Crystal & Symmetry & System & Method & Result \\
\hline
orthorhombic CaMg4Zn2(131) slab & Cmmm & - & RPBE & Ead of H using RPBE -0.15 eV \\
Zr5SiSb2 & I4/mcm & (100) surface & RPBE & Ead of H using RPBE -0.99 eV; RPBE Ead(OH) -2.15 eV; RPBE adsorption energy of H relative to that of OH 1.16 eV \\
Zr6CO2 & P-31m & (0001) surface & RPBE & Ead of H using RPBE -0.80 eV \\
tetragonal Y2BiSb & P4/mmm & slab: large & RPBE & Ead of H using RPBE 0.75 eV; RPBE Ead(CO) -0.47 eV; RPBE adsorption energy of H relative to that of CO 1.22 eV \\